Simulation summary

Calculations on struvite (NH4MgPO4·6H2O) with r²SCAN+rVV10 yield an average Bader volume per N atom of 17.2 Å3, an average Bader volume per H atom of 1.8 Å3, an average Bader volume per Mg atom of 4.6 Å3, an average Bader volume per P atom of 2.8 Å3 and an average Bader volume per O atom of 17.4 Å3.
Calculations on K4CdV5O15Cl [P4] with r²SCAN yield an average Bader volume per K atom of 21.0 Å3, an average Bader volume per Cd atom of 14.8 Å3, an average Bader volume per V atom of 7.7 Å3, an average Bader volume per O atom of 18.1 Å3 and an average Bader volume per Cl atom of 31.6 Å3.
With r²SCAN, we obtain for ScTiIrZn [F-43m] an average Bader volume per Sc atom of 9.9 Å3, an average Bader volume per Ti atom of 10.6 Å3, an average Bader volume per Ir atom of 27.7 Å3 and an average Bader volume per Zn atom of 16.5 Å3.
Calculations on Mg3Ir2Si [Fd-3m] with r²SCAN yield an average Bader volume per Mg atom of 6.5 Å3, an average Bader volume per Ir atom of 32.9 Å3 and an average Bader volume per Si atom of 11.9 Å3.